Calculated properties

We ran r²SCAN on the (100) surface of HfV2Ga4 (space group I4/mmm) (ending in 2 Ga over HfV2) and found that its surface energy is 1.93 J/m².

We ran r2SCAN+rVV10 on triclinic C2H4N6O4 (space group P-1) and found that its average QTAIM atomic volume of C is 7.2 Å3, its average QTAIM atomic volume of H is 2.8 Å3, its average QTAIM atomic volume of O is 15.7 Å3 and its average QTAIM atomic volume of N is 11.3 Å3.

We ran r²SCAN on cubic Al1 Cu1 Pd1 Ti1 (space group F-43m) and found that its average QTAIM charge of Ti is 1.44 e, its average QTAIM charge of Pd is -1.97 e, its average QTAIM charge of Cu is -0.85 e and its average QTAIM charge of Al is 1.38 e.

When EuAl2S4 (space group Cccm) is calculated with r²SCAN, the electron mass parallel to the a-axis is 0.52 m_e, the me* along b is 0.53 m_e and the effective mass of electrons along the crystallographic c axis is 1.5 m_e.